Computed values

r²SCAN predicts that Co$_{3}$SnTe$_{5}$ (P2/m, #10) has a convex hull distance ΔE$_{hull}$ of 22 meV per atom, a cohesive energy of 3.35 eV per atom, a total density of states (TDOS) at E$_{F}$ of 0.33 per eV per atom, a bare Sommerfeld coefficient of 7.02 mJ/(mol K²), a calculated density of 8.00 g/cm3 and a formation energy per atom including spin-orbit coupling of -0.145 eV per atom.
r²SCAN+rVV10 predicts that AgInBi$_{2}$ (P4/mmm, #123) has a convex hull distance ΔE$_{hull}$ of 155 meV per atom, a cohesive energy of 2.61 eV per atom, a total density of states (TDOS) at E$_{F}$ of 0.38 per eV per atom, a bare Sommerfeld coefficient of 3.60 mJ/(mol K²), a calculated density of 10.03 g/cm3 and a formation energy per atom including spin-orbit coupling of 0.131 eV per atom.
r²SCAN gives Hf4NiIr (I422) a convex hull distance ΔE$_{hull}$ of 44 meV per atom, a cohesive energy of 6.73 eV per atom, a total density of states (TDOS) at E$_{F}$ of 1.24 per eV per atom, a bare Sommerfeld coefficient of 17.52 mJ/(mol K²), a calculated density of 14.23 g/cm3 and a formation energy per atom including spin-orbit coupling of -0.539 eV per atom.
r²SCAN gives Ta$_{2}$CoRu$_{5}$B$_{2}$ (P4/mbm, #127) a convex hull distance ΔE$_{hull}$ of 0.0 meV per atom, a cohesive energy of 6.89 eV per atom, a total density of states (TDOS) at E$_{F}$ of 0.43 per eV per atom, a bare Sommerfeld coefficient of 10.0 mJ/(mol K²), a calculated density of 12.48 g/cm3 and a formation energy per atom including spin-orbit coupling of -0.436 eV per atom.
r²SCAN predicts that MnRh$_{3}$Ge$_{2}$ (P6$_{3}$/mmc, #194) has a convex hull distance ΔE$_{hull}$ of 84 meV per atom, a cohesive energy of 5.04 eV per atom, a total density of states (TDOS) at E$_{F}$ of 0.42 per eV per atom, a bare Sommerfeld coefficient of 5.88 mJ/(mol K²) and a calculated density of 9.69 g/cm3.
r²SCAN predicts that Pr$_{2}$Ni$_{7}$ (R$\bar{3}$m, #166) has a convex hull distance ΔE$_{hull}$ of 0.0 meV per atom, a total density of states (TDOS) at E$_{F}$ of 0.75 per eV per atom, a bare Sommerfeld coefficient of 16.02 mJ/(mol K²), a calculated density of 8.76 g/cm3 and a net moment of the non-4f electrons of 1.63 μB per formula unit.
r²SCAN gives Cu$_{2}$Au$_{5}$ (C2/c, #15) a convex hull distance ΔE$_{hull}$ of 29 meV per atom, a cohesive energy of 3.57 eV per atom, a total density of states (TDOS) at E$_{F}$ of 0.29 per eV per atom, a bare Sommerfeld coefficient of 4.76 mJ/(mol K²), a calculated density of 16.5 g/cm3 and a formation energy per atom including spin-orbit coupling of -0.017 eV per atom.
r²SCAN gives Ag$_{3}$In (C2/m, #12) a convex hull distance ΔE$_{hull}$ of 25 meV per atom, a cohesive energy of 2.78 eV per atom, a total density of states (TDOS) at E$_{F}$ of 0.27 per eV per atom, a bare Sommerfeld coefficient of 2.52 mJ/(mol K²) and a calculated density of 9.87 g/cm3.
r²SCAN predicts that TaVSi4 (P2) has a convex hull distance ΔE$_{hull}$ of 24 meV per atom, a cohesive energy of 5.65 eV per atom, a total density of states (TDOS) at E$_{F}$ of 0.41 per eV per atom, a bare Sommerfeld coefficient of 5.88 mJ/(mol K²), a calculated density of 7.04 g/cm3 and a formation energy per atom including spin-orbit coupling of -0.436 eV per atom.
r²SCAN gives HfTi$_{2}$Ta (P4/mmm, #123) a convex hull distance ΔE$_{hull}$ of 69 meV per atom, a cohesive energy of 5.87 eV per atom, a total density of states (TDOS) at E$_{F}$ of 0.91 per eV per atom, a bare Sommerfeld coefficient of 8.56 mJ/(mol K²), a calculated density of 9.96 g/cm3 and a formation energy per atom including spin-orbit coupling of 0.049 eV per atom.
r²SCAN predicts that BaPtZnGa (R3m) has a convex hull distance ΔE$_{hull}$ of 58 meV per atom, a cohesive energy of 3.68 eV per atom, a total density of states (TDOS) at E$_{F}$ of 0.40 per eV per atom, a bare Sommerfeld coefficient of 3.80 mJ/(mol K²), a calculated density of 7.93 g/cm3 and a formation energy per atom including spin-orbit coupling of -0.661 eV per atom.
r²SCAN gives Sr2MnPd3Ge4 (P-4m2) a convex hull distance ΔE$_{hull}$ of 37 meV per atom, a cohesive energy of 4.10 eV per atom, a total density of states (TDOS) at E$_{F}$ of 0.41 per eV per atom, a bare Sommerfeld coefficient of 9.8 mJ/(mol K²) and a calculated density of 6.99 g/cm3.
r²SCAN+rVV10 gives La$_{8}$GeSe$_{3}$S$_{4}$ (R$\bar{3}$m, #166) a convex hull distance ΔE$_{hull}$ of 12 meV per atom, a cohesive energy of 5.88 eV per atom, a total density of states (TDOS) at E$_{F}$ of 0.46 per eV per atom, a bare Sommerfeld coefficient of 17.4 mJ/(mol K²) and a calculated density of 5.95 g/cm3.
r²SCAN gives LaIrAl$_{2}$ (R$\bar{3}$m, #166) a convex hull distance ΔE$_{hull}$ of 78 meV per atom, a cohesive energy of 5.35 eV per atom, a total density of states (TDOS) at E$_{F}$ of 0.67 per eV per atom, a bare Sommerfeld coefficient of 6.32 mJ/(mol K²), a calculated density of 7.43 g/cm3 and a formation energy per atom including spin-orbit coupling of -0.792 eV per atom.
r²SCAN+rVV10 gives In2HfS3 (P21/m) a convex hull distance ΔE$_{hull}$ of 32 meV per atom, a cohesive energy of 4.64 eV per atom, a total density of states (TDOS) at E$_{F}$ of 0.019 per eV per atom, a bare Sommerfeld coefficient of 0.24 mJ/(mol K²), a calculated density of 5.76 g/cm3 and a formation energy per atom including spin-orbit coupling of -1.101 eV per atom.
r²SCAN+rVV10 gives Ba2SrAg3Bi4 (P-4m2) a convex hull distance ΔE$_{hull}$ of 74 meV per atom, a cohesive energy of 3.23 eV per atom, a total density of states (TDOS) at E$_{F}$ of 0.14 per eV per atom, a bare Sommerfeld coefficient of 3.4 mJ/(mol K²), a calculated density of 7.98 g/cm3 and a formation energy per atom including spin-orbit coupling of -0.603 eV per atom.
r²SCAN gives ScRuAl3 (Pm-3m) a convex hull distance ΔE$_{hull}$ of 6 meV per atom, a cohesive energy of 4.91 eV per atom, a total density of states (TDOS) at E$_{F}$ of 0.28 per eV per atom, a bare Sommerfeld coefficient of 3.35 mJ/(mol K²) and a calculated density of 4.67 g/cm3.
r²SCAN gives La9Rh4Ir2 (P-3c1) a convex hull distance ΔE$_{hull}$ of 27 meV per atom, a cohesive energy of 5.46 eV per atom, a total density of states (TDOS) at E$_{F}$ of 0.48 per eV per atom, a bare Sommerfeld coefficient of 17.1 mJ/(mol K²), a calculated density of 7.64 g/cm3 and a formation energy per atom including spin-orbit coupling of -0.684 eV per atom.
r²SCAN gives CrNb2Se4 (C2/m) a convex hull distance ΔE$_{hull}$ of 19 meV per atom, a cohesive energy of 4.74 eV per atom, a total density of states (TDOS) at E$_{F}$ of 0.30 per eV per atom, a bare Sommerfeld coefficient of 5.04 mJ/(mol K²) and a calculated density of 6.60 g/cm3.
r²SCAN gives Yb2Pd2Cd (P4/mbm) a convex hull distance ΔE$_{hull}$ of 5 meV per atom, a cohesive energy of 3.41 eV per atom, a total density of states (TDOS) at E$_{F}$ of 0.99 per eV per atom, a bare Sommerfeld coefficient of 11.65 mJ/(mol K²), a calculated density of 10.26 g/cm3 and a formation energy per atom including spin-orbit coupling of -0.771 eV per atom.
r²SCAN predicts that Sc2PdGa2 (P4/mbm) has a convex hull distance ΔE$_{hull}$ of 12 meV per atom, a cohesive energy of 4.36 eV per atom, a total density of states (TDOS) at E$_{F}$ of 0.58 per eV per atom, a bare Sommerfeld coefficient of 6.85 mJ/(mol K²) and a calculated density of 6.18 g/cm3.
r²SCAN predicts that Ca$_{2}$Ni$_{2}$Ge (Fdd2, #43) has a convex hull distance ΔE$_{hull}$ of 35 meV per atom, a cohesive energy of 3.88 eV per atom, a total density of states (TDOS) at E$_{F}$ of 0.37 per eV per atom, a bare Sommerfeld coefficient of 4.35 mJ/(mol K²) and a calculated density of 4.71 g/cm3.
r²SCAN gives tetragonal NbRuRh₂H (P4/mmm, #123) a convex hull distance ΔE$_{hull}$ of 0.0 meV per atom, a cohesive energy of 5.57 eV per atom, a total density of states (TDOS) at E$_{F}$ of 0.36 per eV per atom, a bare Sommerfeld coefficient of 4.20 mJ/(mol K²) and a calculated density of 11.11 g/cm3.
r²SCAN gives Zr$_{2}$TiNi$_{2}$Pd$_{2}$As$_{4}$ (Pm, #6) a convex hull distance ΔE$_{hull}$ of 42 meV per atom, a cohesive energy of 4.92 eV per atom, a total density of states (TDOS) at E$_{F}$ of 0.16 per eV per atom, a bare Sommerfeld coefficient of 4.1 mJ/(mol K²) and a calculated density of 7.87 g/cm3.
r²SCAN gives NbPt9Cu2 (P4/mmm) a convex hull distance ΔE$_{hull}$ of 23 meV per atom, a cohesive energy of 5.79 eV per atom, a total density of states (TDOS) at E$_{F}$ of 1.07 per eV per atom, a bare Sommerfeld coefficient of 30.4 mJ/(mol K²), a calculated density of 18.43 g/cm3 and a formation energy per atom including spin-orbit coupling of -0.326 eV per atom.
r²SCAN predicts that Ir$_{2}$Cu$_{3}$ (R$\bar{3}$m, #166) has a convex hull distance ΔE$_{hull}$ of 66 meV per atom, a cohesive energy of 5.12 eV per atom, a total density of states (TDOS) at E$_{F}$ of 0.60 per eV per atom, a bare Sommerfeld coefficient of 7.05 mJ/(mol K²), a calculated density of 14.85 g/cm3 and a formation energy per atom including spin-orbit coupling of 0.062 eV per atom.
r²SCAN+rVV10 predicts that RbLiUSe$_{3}$ (P2$_{1}$/m, #11) has a convex hull distance ΔE$_{hull}$ of 24 meV per atom, a cohesive energy of 4.31 eV per atom, a total density of states (TDOS) at E$_{F}$ of 0.43 per eV per atom, a bare Sommerfeld coefficient of 6.12 mJ/(mol K²), a calculated density of 5.29 g/cm3 and a formation energy per atom including spin-orbit coupling of -1.548 eV per atom.
r²SCAN predicts that Y$_{6}$ScZn$_{2}$ (C2/m, #12) has a convex hull distance ΔE$_{hull}$ of 67 meV per atom, a cohesive energy of 3.64 eV per atom, a total density of states (TDOS) at E$_{F}$ of 0.84 per eV per atom, a bare Sommerfeld coefficient of 17.73 mJ/(mol K²) and a calculated density of 4.77 g/cm3.
r²SCAN gives TiCu6Al6 (Immm) a convex hull distance ΔE$_{hull}$ of 0.0 meV per atom, a cohesive energy of 4.13 eV per atom, a total density of states (TDOS) at E$_{F}$ of 0.24 per eV per atom, a bare Sommerfeld coefficient of 7.4 mJ/(mol K²) and a calculated density of 5.58 g/cm3.
r²SCAN gives Sr$_{3}$Cu$_{2}$Ga$_{4}$ (C2/m, #12) a convex hull distance ΔE$_{hull}$ of 51 meV per atom, a cohesive energy of 3.11 eV per atom, a total density of states (TDOS) at E$_{F}$ of 0.43 per eV per atom, a bare Sommerfeld coefficient of 9.18 mJ/(mol K²) and a calculated density of 5.04 g/cm3.
r²SCAN predicts that B2 LuAu (Pm-3m) has a convex hull distance ΔE$_{hull}$ of 17 meV per atom, a cohesive energy of 4.79 eV per atom, a total density of states (TDOS) at E$_{F}$ of 0.45 per eV per atom, a bare Sommerfeld coefficient of 2.12 mJ/(mol K²), a calculated density of 14.36 g/cm3 and a formation energy per atom including spin-orbit coupling of -0.943 eV per atom.
r²SCAN gives ZrNi$_{8}$Zn$_{3}$ (P3m1, #156) a convex hull distance ΔE$_{hull}$ of 103 meV per atom, a cohesive energy of 4.13 eV per atom, a total density of states (TDOS) at E$_{F}$ of 0.87 per eV per atom, a bare Sommerfeld coefficient of 24.5 mJ/(mol K²) and a calculated density of 8.55 g/cm3.